DFT results

Crystal & Space group & System & Method & Remark & Result & experiment \\
\hline
In4NP2As & Pm & -3% biaxial strain in the (100) plane & GFN1-xTB (tight binding) & - & strain energy 16.11 meV atom⁻¹; half-trace of the in-plane stress tensor (compression negative) -3.563 GPa & - \\
hexagonal CaCuAl & P-62m & - & PET-MAD-S 1.6 (machine-learned potential) & - & elastic stiffness c44 48.04 GPa; ν (Hill average) 0.243; polycrystalline P-wave velocity 5.438 km/s; v$_{t}$ (polycrystal) 3.168 km/s; Debye temperature Θ$_{D}$ from the average sound velocity 385.9 K & - \\
AgSnO(AsO4) & C2/c, no. 15 & (1 1 -1) facet, O termination above Sn, from the bulk band edges & HSE06 & - & valence band maximum below the vacuum level 7.19 eV & - \\
Ti2Co & I4/mmm & - & LAK & - & total magnetic moment per atom 0.16 μB/atom & - \\
beta-thallium(I) tellurite & - & antimony incorporated on the tellurium sublattice (SbTe) & HSE06 & - & (+/-) thermodynamic transition level above the valence band edge 1.17 eV; (+/-) thermodynamic transition level below the conduction band edge 1.93 eV & - \\
SnSi3 & Pmmn & -1.5% biaxial strain in the (010) plane & GFN1-xTB (tight binding) & - & lowest zone-centre optic mode frequency (negative when imaginary) 55.87 cm-1 & - \\
MgP2 & Cmce & - & r2SCAN with spin–orbit coupling & The undoped crystal's own electrons and holes change the coefficient by 10 μV/K or more up to 10¹⁸ per cm³ at 900 K, and the second set's often at heavier doping and lower temperature too. Those values hang on the gap, and on giving electrons and holes the same relaxation time. r2SCAN usually makes a gap too narrow. HSE06 gives these bands a gap of 1.30 eV & intrinsic σ/τ at 600 K 0.00024 ×10¹⁸ per Ω m s; intrinsic σ/τ at 900 K 0.011 ×10¹⁸ per Ω m s & - \\
orthorhombic Ho$_{2}$SeS$_{2}$ & Immm & - & r2SCAN, Reuss's bound at 300 K & - & r2SCAN Reuss-averaged bulk modulus at 300 K 53.8 GPa & - \\
monoclinic PdGaTeO$_{6}$ & C2/c & - & r²SCAN & - & convex hull distance ΔE$_{hull}$ 85 meV atom⁻¹; cohesive energy 4.02 eV per atom; ρ 6.72 g/cc; SOC-corrected formation energy -1.095 eV per atom & - \\
triclinic Mo$_{5}$S$_{16}$ & P1 & - & r2SCAN+rVV10 & - & V/N 22.0 Å³/atom & - \\
Sc6GaSn2 & P-62m & - & r²SCAN & - & reflectance at 450 nm 44 %; reflectance at 550 nm 48 %; reflectance at 633 nm 55 %; reflectance at 650 nm 54 % & - \\
monoclinic Cs$_{5}$H$_{3}$F$_{2}$ & C2/m & (001) in-plane biaxial strain of +1.2% & PBE0-1/3 & - & calculated bandgap 5.18 eV & - \\
Ti2CoAl3 & P63/mmc & - & r²SCAN & metallic, and in good metals electrons carry most of the heat & K/G 1.35; longitudinal wave velocity 7.80 km/s; transverse sound velocity 4.76 km/s; mean acoustic wave velocity 5.26 km/s; characteristic Debye temperature Θ 638 K; glass limit of κ$_{lat}$ 1.6 W/mK & - \\
orthorhombic TaNiTe$_{2}$ & Pmna & - & r2SCAN+rVV10 & - & absolute value of the nuclear quadrupole coupling constant of tantalum 1325 MHz; Ta NQR frequency ν$_{NQR}$ (highest line) 283 MHz & - \\
tetragonal Sc$_{2}$Te & P4/nmm & - & PBEsol & - & lowest zone-centre optic mode frequency (negative when imaginary) 73.56 cm-1 & - \\
LuMo5 & P4/mmm & - & r²SCAN & without LO-TO splitting & highest Γ-point phonon frequency 264 cm-1 & - \\
PbMnIrO6 & P-31c & - & HSE06 & - & largest absolute integrated magnetization in any Mn atomic sphere 2.65 μB; largest absolute integrated magnetization in any Ir atomic sphere 1.12 μB; largest absolute integrated magnetization in any O atomic sphere 0.19 μB & - \\
tetragonal VPd$_{7}$ & I4/mmm & +2% axial strain along [110] at fixed cross-section & PBEsol & without LO-TO splitting & highest Γ-point phonon frequency 222 cm-1 & - \\
tetragonal Sr$_{4}$InAu$_{3}$N$_{4}$ & I4mm & - & SevenNet-0 (machine-learned potential) & doubtful: the cell and its end members may not have kept one structure & mixing energy relative to SrInN and SrAuN in the P4/nmm structure -44.62 meV atom⁻¹ & - \\
tetragonal RbAg$_{2}$Cd$_{2}$Cl$_{7}$ & I4/mmm & - & r2SCAN+rVV10 & - & convex hull distance ΔE$_{hull}$ 33 meV atom⁻¹; cohesive energy 2.90 eV per atom; ρ 4.28 g/cc & - \\
hexagonal LaAlGe (lanthanum aluminum germanide) & P-6m2 & - & r²SCAN & - & EFG tensor eigenvalue V$_{zz}$ for La 5.22 ×10²¹ V/m²; La quadrupolar asymmetry parameter η$_{Q}$ 0.00; absolute value of the nuclear quadrupole coupling constant of lanthanum 26.0 MHz; La NQR frequency ν$_{NQR}$ (highest line) 5.57 MHz; EFG tensor eigenvalue V$_{zz}$ for Al -0.89 ×10²¹ V/m²; Al quadrupolar asymmetry parameter η$_{Q}$ 0.00 & - \\
SrZr$_{x}$Ti$_{1-x}$O$_{3}$ (x = 0.5)/PbSnO$_{3}$, (001) orientation, at the in-plane lattice constant of PbSnO$_{3}$ & - & - & a dielectric-dependent hybrid with spin–orbit coupling & - & VBO (SrZr$_{0.5}$Ti$_{0.5}$O$_{3}$ relative to PbSnO$_{3}$) -0.750 eV; calculated bandgap of SrZr$_{0.5}$Ti$_{0.5}$O$_{3}$ 4.458 eV; calculated bandgap of PbSnO$_{3}$ 3.003 eV & - \\
Zr6FeGa2 & P-62m & - & r²SCAN & - & paramagnetic Curie–Weiss temperature 210 K & - \\
CaHI & P4/nmm & - & r2SCAN+rVV10 & - & splitting of the top two valence bands 0.33 eV & - \\
tetragonal Co$_{2}$MnGe (101) surface & P4/mmm & - & r²SCAN & - & surface energy per unit area 2.08 J/m2 & - \\
orthorhombic Y$_{6}$Pd$_{2}$Zn & Immm & - & r²SCAN & - & plasma energy ħω_p 1.63 eV; rms electron group velocity at E$_{F}$ 1.58 ×10⁵ m/s; λ × ρ$_{0}$ 32.3 ×10⁻¹⁶ Ω m²; min. plasma freq. 1.41 eV; highest plasma frequency ω$_{p}$ in any direction 1.88 eV; resistivity–mean free path product along the best axis 26.8 ×10⁻¹⁶ Ω m² & - \\
tetragonal ZrInBi & I4/mmm & - & r2SCAN+rVV10 & - & average QTAIM atomic volume of Zr 18.4 Å3; average QTAIM atomic volume of In 24.8 Å3; average QTAIM atomic volume of Bi 33.4 Å3 & - \\
orthorhombic CaCuO$_{2}$ (001) surface & Cmmm & outermost layer a half-occupied layer of Ca, subsurface CuO$_{2}$ & r²SCAN & The ionisation energy lies outside the usual range, so it may be wrong & directionally averaged tensile surface stress -1.8 N/m & - \\
orthorhombic Ba$_{2}$Ac$_{2}$Te$_{5}$ & Cmce & - & r2SCAN+rVV10 & - & convex hull distance ΔE$_{hull}$ 0.0 meV atom⁻¹; cohesive energy 4.75 eV per atom; ρ 6.57 g/cc; SOC-corrected formation energy -2.001 eV per atom & - \\
struvite-type TlMgAsO$_{4}$·6H$_{2}$O & - & - & r2SCAN+U, scaled to measurement & - & r2SCAN+U-derived photon energy of Mn(II) emission 1.74 eV & - \\
amorphous Ge29Sb20Se51 & - & - & r2SCAN+rVV10 & a learned potential made the glass; this method failed its lab check; its conductivities tend to be low & Allen–Feldman κ at 100 K 0.148 W/mK; Allen–Feldman κ at 150 K 0.157 W/mK; Allen–Feldman κ at 200 K 0.161 W/mK; Allen–Feldman κ at 250 K 0.162 W/mK; Allen–Feldman κ at 400 K 0.165 W/mK; Allen–Feldman κ at 500 K 0.165 W/mK & - \\
orthorhombic SnS (stannous sulfide) & Cmc2$_{1}$ & - & r2SCAN+rVV10 & - & in-plane conduction-band effective mass 0.75 m₀; electron DOS mass m$_{de}$ 0.40 m₀; conduction band effective density of states N$_{c}$ at 300 K 6.4e+18 cm^-3; E$_{CB2}$ − E$_{CB1}$ 1.85 eV; m$_{h}$ 0.33 m₀; hole mass m$_{h}$ along the layers 0.26 m₀ & SnS (orthorhombic, Pnma): hole mass = 0.95 m_e (density-of-states) \\